Calculated properties

Formula	Symmetry	Case	Theory	Theoretical electronic band gap of the surface [eV]
ZnMg2O3(10-12) slab	P-3m1	terminated by ZnMg2O3 over ZnMg2O3	DFT-r2SCAN	3.43
Sc3Cu2CsTe6(710) slab	C2/m	terminated by CuTe over CsSc3Te4	r²SCAN+rVV10	0.19